crystal; space group; functional; result
Al1 Pt4 Y1 Zn2; R-3m; DFT-r2SCAN; "energy above the convex hull 73 meV per atom; cohesive energy per atom 5.07 eV/atom; DOS at EF 0.39 per eV per atom; γ_bare 7.44 mJ/(mol K²); density ρ 12.94 g/cm3; E_form (SOC) -0.868 eV/atom"
Ga3 Pt2; P-3m1; DFT-r2SCAN; "energy above the convex hull 20 meV per atom; cohesive energy per atom 4.62 eV/atom; DOS at EF 0.25 per eV per atom; γ_bare 2.95 mJ/(mol K²); density ρ 12.17 g/cm3; E_form (SOC) -0.616 eV/atom"
Zn2Ga2Al3; C2/m; DFT-r2SCAN; "energy above the convex hull 69 meV per atom; cohesive energy per atom 2.70 eV/atom; DOS at EF 0.34 per eV per atom; γ_bare 5.60 mJ/(mol K²); density ρ 5.24 g/cm3"
Au7 Cu5 Sr1; Imm2; DFT-r2SCAN; "energy above the convex hull 26 meV per atom; cohesive energy per atom 3.70 eV/atom; DOS at EF 0.26 per eV per atom; γ_bare 7.8 mJ/(mol K²); density ρ 13.79 g/cm3; E_form (SOC) -0.222 eV/atom"